{"formula": "NiFe", "sg": "R-3m", "xc": "EAM (force field)", "unit cell volume (hexagonal axes, Z = 3) [Å³]": 63.70}
{"formula": "Ga6P3SbAs2", "sg": "Cm", "xc": "r2SCAN+D3(BJ)-ATM", "unit cell volume [Å³]": 531.0, "number of formula units Z": 2, "volume per atom [Å³]": 22.13}
{"formula": "CaHI", "sg": "P63/mmc", "xc": "WC", "unit cell volume [Å³]": 128.9, "number of atoms in the cell": 6}
{"formula": "RbZn2BO3Cl2", "sg": "R32", "xc": "AM05", "unit cell volume (hexagonal axes, 27 atoms) [Å³]": 590.2}
{"formula": "Hg3SeS2", "sg": "C2", "xc": "DFT (r2SCAN)", "unit cell volume (Z = 2) [Å³]": 315.7}
{"formula": "KZnAlAs2", "sg": "P3m1", "xc": "DFT (r2SCAN)", "unit cell volume (10 atoms) [Å³]": 244.8, "volume per atom [Å³]": 24.48}
{"formula": "Li2CrF6", "sg": "P42/mnm", "xc": "MACE-MPA-0 (machine-learned potential)", "unit cell volume [Å³]": 200.9, "number of formula units Z": 2}
{"formula": "monoclinic GeAs", "sg": "C2/m", "xc": "r2SCAN+D3(BJ)", "unit cell volume (24 atoms) [Å³]": 559.9, "volume per atom [Å³]": 23.33}
{"formula": "NaNbN2", "sg": "R-3m", "xc": "hybrid DFT (HSE06)", "unit cell volume (hexagonal axes) [Å³]": 141.8, "number of atoms in the cell": 12}
{"formula": "TaZrN2", "sg": "P-6m2", "xc": "DFT-PBE", "unit cell volume (Z = 1) [Å³]": 46.47, "volume per atom [Å³]": 11.62}
{"formula": "Pt2Si", "sg": "I4/mmm", "xc": "DFT-PBE", "unit cell volume [Å³]": 94.75, "number of atoms in the cell": 6}
{"formula": "Ca3InN", "sg": "Pm-3m", "xc": "DFT (r2SCAN)", "unit cell volume [Å³]": 119.4, "number of atoms in the cell": 5}
{"formula": "TaAu5", "sg": "P4/mmm", "xc": "PET-OMat-S (machine-learned potential)", "unit cell volume [Å³]": 107.3, "number of formula units Z": 1, "volume per atom [Å³]": 17.88}
{"formula": "Mg2In6Bi", "sg": "P-31m", "xc": "DFT-PBE", "unit cell volume (Z = 1) [Å³]": 241.4}
{"formula": "MgLaYO4", "sg": "Aem2", "xc": "DFT-PBEsol", "unit cell volume (28 atoms) [Å³]": 359.5}
{"formula": "FeCoPd4Mn10", "sg": "C2/m", "xc": "DFT (r2SCAN)", "remark": "doubtful: it relaxed to a cell whose proportions differ from the given one's by over 8%", "unit cell volume [Å³]": 463.9, "number of formula units Z": 2}
{"formula": "Cu2ZnSiS2Se2", "sg": "P1", "xc": "PET-MAD-S 1.6+D3(BJ) (machine-learned potential)", "unit cell volume [Å³]": 152.7, "number of formula units Z": 1}
{"formula": "MgB2O4", "sg": "P21/c", "xc": "DFT (r2SCAN)", "unit cell volume [Å³]": 444.6, "number of atoms in the cell": 56}
{"formula": "TaNb2VO8", "sg": "C222", "xc": "SevenNet-0 (machine-learned potential)", "remark": "doubtful: it relaxed to a cell whose proportions differ from the given one's by over 8%", "unit cell volume [Å³]": 321.9, "number of formula units Z": 2}
{"formula": "brucite-type H2CdO2", "xc": "r2SCAN+D4", "unit cell volume (Z = 1) [Å³]": 48.91}
{"formula": "CsCl-type LaAg", "xc": "rev-vdW-DF2", "unit cell volume (Z = 1) [Å³]": 54.36}
{"formula": "PbCuOsO5", "sg": "C2/c", "xc": "DFT (r2SCAN)", "unit cell volume (32 atoms) [Å³]": 429.8}
{"formula": "Al3C2", "sg": "P-3m1", "xc": "DFT (r2SCAN)", "unit cell volume (20 atoms) [Å³]": 241.8, "volume per atom [Å³]": 12.09}
{"formula": "WRuCoAl", "sg": "Pmmm", "xc": "DFT (r2SCAN)", "unit cell volume [Å³]": 54.29, "number of atoms in the cell": 4}